DFT results

Within HSE, TaP (R3m) is found to have a unit cell volume (hexagonal axes, Z = 6) of 189.4 Å³ and a volume per atom of 15.78 Å³.
MgSc2Se4 spinel was studied in PET-OMat-S (machine-learned potential), where its volume of the conventional unit cell (56 atoms) equals 1420 Å³.
vacancy-ordered double perovskite Cs2SnCl6 was studied in GGA-PBE, where its volume of the conventional unit cell (Z = 4) equals 1237 Å³.
Cd2HgTe3 (P-4m2) was studied in PET-OMat-S (machine-learned potential), where its volume of the conventional unit cell (Z = 2) equals 439.0 Å³.
Within r²SCAN, ordered Cs0.5Li0.5GaS2 (I-4) is found to have a volume of the unit cell of 405.4 Å³ and a number of atoms in the cell of 16.
Within GFN1-xTB (tight binding), Sn4PbGe3 (Pm) is found to have a cell volume (Z = 1) of 243.3 Å³.
Within PET-OMAD-S (machine-learned potential), PbSnCdSe3 (I4mm) is found to have a unit cell volume (12 atoms) of 309.8 Å³.
Within GGA-PBEsol, SnSi2 (I-4m2) is found to have a conventional cell volume (Z = 4) of 293.0 Å³.
Within r²SCAN, Ti6Ir7Al16 (Fm-3m) is found to have a unit cell volume (Z = 4) of 1762 Å³ and a volume per atom of 15.19 Å³.
Within MACE-MPA-0 (machine-learned potential), CoAgAl (P3m1) is found to have a unit cell volume of 43.04 Å³, a number of formula units Z of 1 and a volume per atom of 14.35 Å³.
Within GGA-PBEsol, Sr3Bi2 (P-3m1) is found to have a unit cell volume (Z = 1) of 196.1 Å³.
PdNiSn (P21/m) was studied in PET-OMat-S (machine-learned potential), where its conventional cell volume (6 atoms) equals 95.95 Å³.